{"formula": "FeNi9Sb2", "sg": "P4/mmm", "xc": "r2SCAN", "total magnetic moment [μB per formula unit]": 0.00}
{"formula": "Bi5Se8", "sg": "F-43m", "xc": "r²SCAN+rVV10", "total magnetic moment [μB per formula unit]": 0.00}
{"formula": "B2 LuPd", "xc": "optB88-vdW", "total magnetic moment [μB per formula unit]": 0.00}
{"formula": "UFeGa", "sg": "P-62m", "xc": "LDA", "total magnetic moment [μB per formula unit]": 0.00}